Calculated properties

orthorhombic magnesium silicon nitride(100) surface in Pna2_1, no. 33 | HSE06, as a correction to r2SCAN | surface electron affinity χ calculated with HSE06: 0.67 eV | HSE06 ionization potential of the most stable surface: 6.20 eV